First-principles data

r2SCAN+rVV10 predicts that KNa4GeAs3 in Pnma has a m*_DOS (electrons) of 0.82 m_0, a Nc at 300 K of 1.9e+19 cm⁻³, an E_CB2 − E_CB1 of 0.00 eV, a hole effective mass mh* of 1.4 m_0, a DOS effective mass m*_DOS (holes) of 2.9 m_0 and a valence-band effective DOS at 300 K of 1.2e+20 cm⁻³.
r2SCAN meta-GGA predicts that Li2BeO2 in P2 has a formation energy of -2.33 eV/atom.